formula & space group & case & theory & WF [eV] \\
\hline
ScZn12 (101) surface & I4/mmm & terminated by half a plane of Zn, with Zn and 4 Zn beneath & r2SCAN & 4.4 \\
RhSi2Y (101) surface & Cmcm & - & r2SCAN+rVV10 & 4.4 \\
C3Nb3Zr (11-20) surface & R3m & 6.3 Å film & r2SCAN & 3.4 \\
Sc3ReOs2Ge2B & Amm2 & (010) surface & r2SCAN & 3.9 \\
BaSr2Ga4 & Immm & (013) surface, ending in Sr over Ga & r2SCAN & 2.4 \\